DFT results

compound & space group & system & functional & remark & thermopower S with 1e+18 carriers/cm³ at 600 K [uV/K] & thermopower S with 1e+19 carriers/cm³ at 600 K [uV/K] & thermopower S with 1e+20 carriers/cm³ at 600 K [uV/K] & thermopower S with 1e+21 carriers/cm³ at 600 K [uV/K] \\
\hline
rhombohedral ordered CaSe$_{0.5}$S$_{0.5}$ & R$\bar{3}$m, no. 166 & electron carriers & r²SCAN with spin–orbit coupling & - & -590 & -392 & -203 & -65 \\
triclinic C$_{3}$H$_{9}$Li$_{2}$NO$_{7}$S & P$\bar{1}$, no. 2 & positive charge carriers (holes) & HSE06 with spin–orbit coupling & The holes are so heavy that they may hop rather than move in bands, which the calculation assumes & 839 & 640 & 442 & 246 \\
Sr(AsF6)F & P-1 & electrons & HSE06 with spin–orbit coupling & - & -573 & -376 & -188 & -55 \\
orthorhombic BaSn$_{2}$IF$_{5}$ & Pmma, no. 51 & electron carriers & r²SCAN with spin–orbit coupling & - & -538 & -344 & -184 & -106 \\
triclinic PdSb$_{2}$F$_{12}$ & P$\bar{1}$, no. 2 & electron carriers & HSE06 with spin–orbit coupling & The electrons are so heavy that they may hop rather than move in bands, which the calculation assumes & -782 & -583 & -384 & -179 \\
monoclinic ZnWO$_{4}$ & P2$_{1}$/c, no. 14 & electron carriers & HSE06 with spin–orbit coupling & - & -592 & -394 & -203 & -46 \\
α-LiAlO2 & R-3m & holes & r²SCAN with spin–orbit coupling & - & 801 & 603 & 405 & 212 \\
orthorhombic BiMg$_{2}$O$_{2}$(PO$_{4}$) & Cmcm, no. 63 & electron carriers & HSE06 with spin–orbit coupling & - & -668 & -470 & -272 & -82 \\